Calculations on NaInPO4F (C2/c, monoclinic) with r²SCAN yield an In quadrupolar coupling constant C_Q (absolute value) of 146 MHz, a highest-frequency In NQR line of 24.0 MHz, an electric field gradient V_zz at P of -0.57 ×10²¹ V/m², a η_Q(P) of 0.35, an electric field gradient V_zz at F of 9.24 ×10²¹ V/m² and a η_Q(F) of 0.54.
With r²SCAN+rVV10, we obtain for amorphous Ba45Zn32Si23 oxide (remark: a learned potential made the glass; this method failed its lab check; its conductivities tend to be low) an Allen–Feldman thermal conductivity κ_AF at T = 100 K of 0.313 W/(m K), an Allen–Feldman thermal conductivity κ_AF at T = 150 K of 0.374 W/(m K), an Allen–Feldman thermal conductivity κ_AF at T = 200 K of 0.412 W/(m K), an Allen–Feldman thermal conductivity κ_AF at T = 250 K of 0.437 W/(m K), an Allen–Feldman thermal conductivity κ_AF at T = 400 K of 0.476 W/(m K) and an Allen–Feldman thermal conductivity κ_AF at T = 500 K of 0.489 W/(m K).
Calculations on MnBO3 (C2/c, monoclinic) with HSE06 yield a maximum local magnetic moment of 3.32 μB, a net magnetization of 0.00 T and a min(E_non-FM) − E_FM of -11 meV per magnetic atom.
Calculations on LaY4Au5 (P4/mmm) with r²SCAN (remark: metallic, and in good metals electrons carry most of the heat) yield a Pugh ratio (K/G) of 2.90, a v_l of 3.56 km/s, a transverse wave speed c_T of 1.73 km/s, a mean acoustic wave velocity of 1.95 km/s, a characteristic Debye temperature Θ of 202 K and an amorphous limit of the lattice thermal conductivity of 0.47 W/(m K).
Calculations on electrons in ordered Mg0.5Hg0.5Se (Pmn2_1, orthorhombic) with r²SCAN with spin–orbit coupling yield a thermoelectric power (TEP) at 900 K with doping of 1e+18 per cubic centimetre of -380 uV/K, a thermoelectric power (TEP) at 900 K with doping of 1e+19 per cubic centimetre of -201 uV/K and a thermoelectric power (TEP) at 900 K with doping of 1e+20 per cubic centimetre of -74 uV/K.
With r²SCAN, we obtain for SnCuMg2 (P2_1/m, monoclinic) a Cu 3d partial density of states at the Fermi level per eV per Cu atom of 0.067, a Sn 5s partial density of states at the Fermi level per eV per Sn atom of 0.027 and a Sn 5p partial density of states at the Fermi level per eV per Sn atom of 0.53.
With r²SCAN, we obtain for iron diantimonide (FeSb2) (Pnnm, orthorhombic) an average second-order on-site IFC of Fe atoms of 164 N/m and an average second-order on-site IFC of Sb atoms of 128 N/m.
With HSE06 with spin–orbit coupling, we obtain for the AlN/AlGaN (43.75% Al) heterojunction, coherently strained to (10−10)-oriented AlN (remark: this method failed a lab check: barrier for holes) a valence band offset ΔE_v (positive if lower in Al0.4375Ga0.5625N) of -0.524 eV.
With r²SCAN, we obtain for CuPd6Rh (P4/mmm, tetragonal) a lightness in the CIE L*a*b* color space of 88, a CIELAB a* of 0.00, a CIELAB b* (+ yellow, − blue) of 4 and a CIELAB chroma C* of 4.
With r²SCAN+U, we obtain for Ba2GaMoO6 (I4/mmm) a d_NN(Mo–O) of 1.91 angstrom, a d_NN(Ga–O) of 2.00 angstrom and a d_NN(Ba–O) of 2.83 angstrom.
Calculations on Ru3Nb2Ti (P-3m1, trigonal) with r²SCAN+D3(BJ) yield a cell volume per atom of 15 A^3/atom.
With r²SCAN, we obtain for Zn2PdLa (Cmcm, orthorhombic) a calculated E_g of 0.0 eV.
With r²SCAN, we obtain for V2Ni2PtPd (Pmm2) (-1.5% biaxial strain in the (100) plane, other dimensions held) an electronic density of states near the Fermi level (within about 0.2 eV) of 0.782 states/eV per atom, an E(ε) − E(0) of 10.13 meV/atom and a mean in-plane stress (negative in compression) of -8.899 GPa.
With HSE06, we obtain for InRb2At6O18 (R-3, rhombohedral) a largest absolute integrated magnetization in any O atomic sphere of 0.10 μB.
With r²SCAN+rVV10, we obtain for YBaTe2 (R-3m, rhombohedral) a K_0 of 48 GPa.
With G0W0 with spin-orbit coupling, we obtain for double perovskite YBa2SbO6 a calculated E_g of 6.3 eV.